Computed values

1. Be2Zn3CdSe3STe2 (P1, #1): DFT (r2SCAN) unit cell volume 274.9 Å³, number of formula units Z 1, volume per atom 22.91 Å³
2. AlSnSe (aluminum tin selenide) (R-3m, #166): r²SCAN+rVV10 conventional cell volume (hexagonal axes, 18 atoms) 505.6 Å³
3. potassium aluminum molybdate (P-3m1, #164): PET-OMat-S (machine-learned potential) unit cell volume (Z = 1) 199.7 Å³
4. LaYLu2O6 (lanthanum yttrium lutetium oxide) (P-3m1, #164): DFT (PBE) unit cell volume (Z = 1) 157.1 Å³, volume per atom 15.71 Å³
5. W3IrPt2 intermetallic (P4/mmm, #123): rev-vdW-DF2 unit cell volume 91.19 Å³, number of formula units Z 1
6. Zn2Ge5N8 (P21/m, #11): DFT (r2SCAN) unit cell volume (Z = 2) 351.0 Å³, volume per atom 11.70 Å³
7. Cd2SSe (R3m, #160): optPBE-vdW unit-cell volume (hexagonal axes) 276.0 Å³, number of atoms in the cell 12, volume per atom 23.00 Å³
8. V3Ga3Al2 intermetallic (Pmmm, #47): hybrid DFT (HSE06) unit-cell volume (8 atoms) 112.8 Å³, volume per atom 14.10 Å³